Simulation summary

MoP (P-6m2) | AM05 | cell volume V: 28.07 Å³ | number of formula units Z: 1 | volume per atom: 14.04 Å³
CsCl-type RuSi (Pm-3m) | r2SCAN+SOC | volume of the unit cell: 24.82 Å³ | number of atoms in the cell: 2 | volume per atom: 12.41 Å³
CoO (R3m) | r²SCAN | volume of the conventional unit cell (hexagonal axes, Z = 3): 68.70 Å³ | volume per atom: 11.45 Å³
Hf3SrBa2O9 (P-3m1) | GGA-PBE | cell volume V (15 atoms): 219.2 Å³
Ga2ZnCoBa (P4/mmm) | r²SCAN | unit cell volume (5 atoms): 103.7 Å³ | volume per atom: 20.73 Å³
Pb2CaWO6 (I4/m) | GGA-PBEsol | unit cell volume (Z = 2): 277.5 Å³
MoW2Se6 (P-6m2) | r2SCAN+D3(BJ) | unit cell volume (9 atoms): 190.0 Å³ | volume per atom: 21.12 Å³
LaMgCu (C2/m) | r²SCAN | volume of the unit cell: 295.3 Å³ | number of formula units Z: 4
NiCu3 (Fm-3m) | PET-OMat-S (machine-learned potential) | volume of the unit cell (16 atoms): 184.4 Å³
Ni3Pd3Co2 (Pm) | r²SCAN | conventional cell volume: 99.25 Å³ | number of atoms in the cell: 8 | volume per atom: 12.41 Å³
ordered BaS0.25Se0.75 (R-3m) | GGA-PBEsol | unit cell volume (hexagonal axes): 821.7 Å³ | number of atoms in the cell: 24
BiCd3PAs2 (P-6m2) | MACE-MPA-0 (machine-learned potential) | cell volume V (7 atoms): 222.1 Å³
SnSc2Se2S2 (Cm) | PET-OMat-S (machine-learned potential) | cell volume V: 353.7 Å³ | number of atoms in the cell: 14 | volume per atom: 25.26 Å³
Co2CaSe4 (Fd-3m) | PET-OMAD-S (machine-learned potential) | unit cell volume: 1158 Å³ | number of atoms in the cell: 56
CoAu2CuIn2 (P3m1) | PET-OMat-S (machine-learned potential) | conventional cell volume (6 atoms): 102.7 Å³
Zn4Ge3Se10 (I-42d) | r2SCAN+rVV10 | unit-cell volume: 1655 Å³ | number of atoms in the cell: 68
SnPbSSe (P21/m) | PET-OMAD-S (machine-learned potential) | unit-cell volume: 208.0 Å³ | number of formula units Z: 2 | volume per atom: 25.99 Å³
AuAg3La (P21/m) | r²SCAN | volume of the unit cell (10 atoms): 215.3 Å³
Sn5S2SeTe2 (I4mm) | GGA-PBE | unit-cell volume: 593.0 Å³ | number of formula units Z: 2
Ni4MgTl4O12 (P1) | r2SCAN+U | conventional cell volume: 246.8 Å³ | number of formula units Z: 1
SnHgSeTe (P4/mmm) | vdW-DF-cx | unit cell volume (Z = 1): 108.6 Å³ | volume per atom: 27.15 Å³
IrLiNa2Br6 (P-3m1) | PET-OMat-S (machine-learned potential) | unit cell volume: 311.5 Å³ | number of formula units Z: 1
MoCuO4-III (P-1) | r²SCAN | unit cell volume: 133.6 Å³ | number of atoms in the cell: 12
Ga3AgP2Se2 (P-4m2) | HSE | unit cell volume: 180.8 Å³ | number of formula units Z: 1
Zn3BeTe4 (P-43m) | r²SCAN | unit-cell volume: 216.1 Å³ | number of atoms in the cell: 8 | volume per atom: 27.01 Å³
K15Ga15O28NH2F3 (P1) | HSE | unit cell volume (Z = 1): 990.7 Å³ | volume per atom: 15.48 Å³
GaIn4Sb5 (R-3m) | PET-OMat-S (machine-learned potential) | volume of the unit cell (hexagonal axes): 839.2 Å³ | number of formula units Z: 3 | volume per atom: 27.97 Å³
Hg2Cd4S5Se (P3m1) | PET-OMat-S (machine-learned potential) | cell volume: 324.6 Å³ | number of formula units Z: 1
Pb8TlCs5 (R-3m) | r²SCAN | cell volume (hexagonal axes, 42 atoms): 1886 Å³ | volume per atom: 44.90 Å³
ZnLi2F4 (I4/mmm) | r²SCAN | cell volume V: 165.1 Å³ | number of atoms in the cell: 14
Ru4OsCrTi6 (Immm) | HSE (remark: doubtful) | cell volume (24 atoms): 346.8 Å³
VTi4B2S2 (Cmce) | GGA-PBEsol | unit-cell volume: 437.4 Å³ | number of formula units Z: 4